Simulation summary

## SrTm2O4 (Pnma, no. 62)
r2SCAN meta-GGA results
Fröhlich polaron constant α of conduction electrons: 2.57
electron polaron binding energy Ep: 173 meV
electron polaron mass: 1.2 mₑ
hole–LO-phonon Fröhlich coupling αh: 4.52
hole-polaron binding energy Eb: 314 meV
effective longitudinal optical phonon frequency: 65 meV

## CuGaAl4Se8 (P-42m)
r2SCAN meta-GGA results
Fröhlich polaron constant α of conduction electrons: 0.519
electron polaron binding energy Ep: 19 meV
electron polaron mass: 0.32 mₑ
hole–LO-phonon Fröhlich coupling αh: 1.42
hole-polaron binding energy Eb: 50 meV
h⁺ polaron eff. mass: 2.4 mₑ

## jadeite (NaAlSi2O6)
r2SCAN meta-GGA results
Fröhlich polaron constant α of conduction electrons: 1.91
electron polaron binding energy Ep: 174 meV
electron polaron mass: 0.64 mₑ
hole–LO-phonon Fröhlich coupling αh: 6.26
effective longitudinal optical phonon frequency: 88 meV

## Al(SO4)(OH) (C2/c, no. 15)
r2SCAN meta-GGA results
Fröhlich polaron constant α of conduction electrons: 2.14
electron polaron binding energy Ep: 191 meV
electron polaron mass: 0.75 mₑ
hole–LO-phonon Fröhlich coupling αh: 5.26
hole-polaron binding energy Eb: 500 meV
effective longitudinal optical phonon frequency: 87 meV

## LiBaH3 (Pm-3m, no. 221)
r2SCAN meta-GGA results
Fröhlich polaron constant α of conduction electrons: 1.07
electron polaron binding energy Ep: 127 meV
electron polaron mass: 0.52 mₑ
hole–LO-phonon Fröhlich coupling αh: 1.07
hole-polaron binding energy Eb: 127 meV
h⁺ polaron eff. mass: 0.51 mₑ

## Sn2GeSi (I-42d, no. 122)
r2SCAN meta-GGA results
Fröhlich polaron constant α of conduction electrons: 0.003
electron polaron binding energy Ep: 0.10 meV
hole–LO-phonon Fröhlich coupling αh: 0.011
hole-polaron binding energy Eb: 0.36 meV
h⁺ polaron eff. mass: 0.25 mₑ

## bixbyite-type Tm2S3
r2SCAN meta-GGA results
Fröhlich polaron constant α of conduction electrons: 1.45
electron polaron binding energy Ep: 56 meV
electron polaron mass: 0.73 mₑ
hole–LO-phonon Fröhlich coupling αh: 2.10
hole-polaron binding energy Eb: 83 meV
h⁺ polaron eff. mass: 2.1 mₑ

## SnIr2S5 (P2/m, no. 10)
r2SCAN+rVV10 and r2SCAN results
Fröhlich polaron constant α of conduction electrons: 0.494
electron polaron binding energy Ep: 14 meV
electron polaron mass: 1.5 mₑ
effective longitudinal optical phonon frequency: 28 meV

## AgCuAl2Te4 (I-4, no. 82)
r2SCAN+rVV10 and r2SCAN results
Fröhlich polaron constant α of conduction electrons: 0.159
electron polaron binding energy Ep: 5.4 meV
electron polaron mass: 0.15 mₑ
hole–LO-phonon Fröhlich coupling αh: 0.288
hole-polaron binding energy Eb: 9.7 meV
effective longitudinal optical phonon frequency: 34 meV

## CuMg2GaS4 (I-42m, no. 121)
r2SCAN meta-GGA results
Fröhlich polaron constant α of conduction electrons: 0.513
electron polaron binding energy Ep: 25 meV
electron polaron mass: 0.27 mₑ
hole–LO-phonon Fröhlich coupling αh: 1.56
hole-polaron binding energy Eb: 76 meV
effective longitudinal optical phonon frequency: 48 meV

## ZrSiTe4 (Cmc21)
r2SCAN+rVV10 and r2SCAN results
Fröhlich polaron constant α of conduction electrons: 0.223
electron polaron binding energy Ep: 4.3 meV
electron polaron mass: 0.39 mₑ
hole–LO-phonon Fröhlich coupling αh: 0.269
hole-polaron binding energy Eb: 5.3 meV
h⁺ polaron eff. mass: 0.52 mₑ

## LuBiO4 (P2/c, no. 13)
r2SCAN meta-GGA results
Fröhlich polaron constant α of conduction electrons: 1.51
electron polaron binding energy Ep: 62 meV
electron polaron mass: 0.40 mₑ
effective longitudinal optical phonon frequency: 40 meV

## WN2 (Fd-3m, no. 227)
r2SCAN meta-GGA results
Fröhlich polaron constant α of conduction electrons: 0.354
electron polaron binding energy Ep: 47 meV
hole–LO-phonon Fröhlich coupling αh: 0.588
hole-polaron binding energy Eb: 79 meV

## La3ScO6 (Cmc21, no. 36)
r2SCAN meta-GGA results
Fröhlich polaron constant α of conduction electrons: 3.07
electron polaron binding energy Ep: 198 meV
hole–LO-phonon Fröhlich coupling αh: 5.56
effective longitudinal optical phonon frequency: 62 meV

## MoSbOF9 (P21/c, no. 14)
r2SCAN+rVV10 and r2SCAN results
Fröhlich polaron constant α of conduction electrons: 21.7
effective longitudinal optical phonon frequency: 44 meV

## CsLi2BS3 (Pnma, no. 62)
r2SCAN meta-GGA results
Fröhlich polaron constant α of conduction electrons: 4.54
electron polaron binding energy Ep: 112 meV
electron polaron mass: 4.0 mₑ
hole–LO-phonon Fröhlich coupling αh: 6.62
effective longitudinal optical phonon frequency: 23 meV

## Ca3TaN3 (Cmcm)
r2SCAN meta-GGA results
Fröhlich polaron constant α of conduction electrons: 1.40
electron polaron binding energy Ep: 68 meV
hole–LO-phonon Fröhlich coupling αh: 1.94
hole-polaron binding energy Eb: 97 meV
effective longitudinal optical phonon frequency: 46 meV

## SrCF (C2/m, no. 12)
r2SCAN meta-GGA results
Fröhlich polaron constant α of conduction electrons: 4.03
electron polaron binding energy Ep: 193 meV
electron polaron mass: 2.9 mₑ
hole–LO-phonon Fröhlich coupling αh: 14.8
effective longitudinal optical phonon frequency: 45 meV

## YBr3 (R-3, no. 148)
r2SCAN+rVV10 and r2SCAN results
Fröhlich polaron constant α of conduction electrons: 4.62
electron polaron binding energy Ep: 123 meV
hole–LO-phonon Fröhlich coupling αh: 4.17
hole-polaron binding energy Eb: 112 meV
effective longitudinal optical phonon frequency: 25 meV

## Sr2ZnBiP (P21/m, no. 11)
r2SCAN+rVV10 and r2SCAN results
Fröhlich polaron constant α of conduction electrons: 0.888
electron polaron binding energy Ep: 19 meV
electron polaron mass: 0.71 mₑ
hole–LO-phonon Fröhlich coupling αh: 0.538
hole-polaron binding energy Eb: 11 meV
h⁺ polaron eff. mass: 0.14 mₑ

## GaAlCl4 (Pnna, no. 52)
r2SCAN+rVV10 and r2SCAN results
Fröhlich polaron constant α of conduction electrons: 6.86
hole–LO-phonon Fröhlich coupling αh: 13.1
effective longitudinal optical phonon frequency: 18 meV

## K2Mg(H2P2O7)2·2H2O (P-1, no. 2)
r2SCAN meta-GGA results
Fröhlich polaron constant α of conduction electrons: 3.38
electron polaron binding energy Ep: 205 meV
electron polaron mass: 1.1 mₑ
effective longitudinal optical phonon frequency: 58 meV

## BaAgBiSe3 (P21/m)
r2SCAN+rVV10 and r2SCAN results
Fröhlich polaron constant α of conduction electrons: 1.48
electron polaron binding energy Ep: 29 meV
hole–LO-phonon Fröhlich coupling αh: 3.05
hole-polaron binding energy Eb: 62 meV
effective longitudinal optical phonon frequency: 19 meV

## MgInAlTe4 (I-4, no. 82)
r2SCAN+rVV10 and r2SCAN results
Fröhlich polaron constant α of conduction electrons: 0.550
electron polaron binding energy Ep: 15 meV
electron polaron mass: 0.47 mₑ
hole–LO-phonon Fröhlich coupling αh: 0.746
hole-polaron binding energy Eb: 20 meV
h⁺ polaron eff. mass: 0.91 mₑ